Calculated properties

Ag₂PdF₇ (C2/c) | HSE06 | theoretical band gap: 1.2 eV
double perovskite Sr2AlTaO6 (Fm-3m), at 300 K | r2SCAN | median mean free path of heat carriers: 6.7 nm | median group velocity of heat-carrying phonons: 3.7 km/s | median heat-carrier lifetime: 2.4 ps
InGa₇Sb₈ (R3m) | PBEsol (remark: without LO-TO splitting) | highest-frequency Γ mode without LO–TO splitting: 219 cm⁻¹
Gd₃ONSe₂ (C2/m) | r2SCAN shifted to the HSE06 gap | refractive index n for 589 nm light polarised at 35° to the c axis: 2.57 | principal refractive index at 589 nm (42° from a): 2.63 | refractive index for 589 nm light polarised parallel to the b-axis: 2.64
NaPO3NH3 (R-3) | r2SCAN+rVV10 | D_calc: 2.28 g cm⁻³ | energy relative to competing phases: 59 meV/atom | cohesive energy: 4.29 eV atom⁻¹
BaVC (P4mm) | r2SCAN | theoretical band gap: 0.0 eV
V₃Se₅ (P1̄) | r2SCAN+rVV10 | cell volume per atom: 20 A^3/atom
Pnma NiSi (011) grown on Fdd2 Ba₃P₄ (010) | r2SCAN+rVV10 | shortest film–substrate distance: 2.24 Å | interfacial dipole energy: 2.05 eV